{"formula": "amorphous Al0.8Ca0.2O1.4 on GaN", "xc": "dielectric-dependent PBE0", "remark": "a learned potential made the glass", "calculated insulator gap [eV]": 6.987}
{"formula": "interface between Nb0.8P0.2O2.5 and 4H-SiC", "xc": "dielectric-dependent PBE0", "remark": "a learned potential made the glass", "calculated insulator gap [eV]": 5.369}
{"formula": "interface between La0.7Zn0.3O1.35 and 4H-SiC", "xc": "dielectric-dependent PBE0", "remark": "a learned potential made the glass", "calculated insulator gap [eV]": 4.840}
{"formula": "interface between Hf0.7Si0.3O2 and Ge", "xc": "dielectric-dependent PBE0", "remark": "a learned potential made the glass; this method failed its lab check", "calculated insulator gap [eV]": 6.901}